First-principles data

Compound, Space group, Method, Remark, Bulk over shear modulus, Longitudinal sound speed [km/s], Transverse sound speed [km/s], Mean sound speed [km/s], Debye temperature [K], Minimum lattice thermal conductivity [W/(m K)]
cubic cesium lead trifluoride, Pm-3m, r²SCAN, -, 2.55, 3.46, 1.75, 1.97, 207, 0.49
Hf4TiIn3, P4/mmm, r²SCAN, "metallic, and in good metals electrons carry most of the heat", 2.22, 3.97, 2.10, 2.35, 254, 0.60
LaZr2, Cmcm, r²SCAN, "metallic, and in good metals electrons carry most of the heat", 2.34, 3.74, 1.95, 2.18, 215, 0.46
Mg3MnO4, I4/mmm, r2SCAN+U, -, 1.47, 8.74, 5.22, 5.78, 804, 2.3